Computed values

With r²SCAN+rVV10, we obtain for M-fergusonite praseodymium niobate a volume of the unit cell of 324.5 Å³ and a number of atoms in the cell of 24.

Calculations on monoclinic Cl4PbRb2 (space group #12) with r²SCAN yield a volume of the unit cell (Z = 2) of 454.0 Å³ and a volume per atom of 32.43 Å³.

Calculations on tetragonal Si2W3 (space group #127) with PBEsol yield a volume of the unit cell of 141.8 Å³ and a number of atoms in the cell of 10.

With r²SCAN+rVV10, we obtain for monoclinic Hg5O10Re2 (space group #14) a volume of the unit cell (34 atoms) of 581.4 Å³.

With PBEsol, at 300 K with vibrations, on the crystal relaxed again in that, we obtain for skutterudite P12PrRu4 a volume of the unit cell of 521.2 Å³, a number of atoms in the cell of 34 and a volume per atom of 15.33 Å³.

With LAK, we obtain for orthorhombic MoPt2W (space group #47) a volume of the unit cell of 62.42 Å³ and a number of formula units Z of 1.

Calculations on Mn2Fe3Co3 (space group R-3m) with PBEsol yield a volume of the unit cell (hexagonal axes, Z = 3) of 263.1 Å³ and a volume per atom of 10.96 Å³.

With MACE-MPA-0 (machine-learned potential), we obtain for triclinic La4SSe7 (space group #1) a volume of the unit cell of 308.7 Å³, a number of formula units Z of 1 and a volume per atom of 25.73 Å³.

With r²SCAN+SOC, we obtain for orthorhombic Ag2BaInSn (space group #44) a volume of the unit cell (10 atoms) of 272.7 Å³ and a volume per atom of 27.27 Å³.

Calculations on tetragonal Hg4SSeTe2 (space group #121) with AM05 yield a volume of the unit cell of 498.5 Å³ and a number of formula units Z of 2.

Calculations on monoclinic Mn2O13P4 (space group #14) with r²SCAN+U yield a volume of the unit cell (76 atoms) of 936.3 Å³.

Calculations on SrZnGa (space group Imm2) with HSE06 yield a volume of the unit cell (12 atoms) of 289.8 Å³.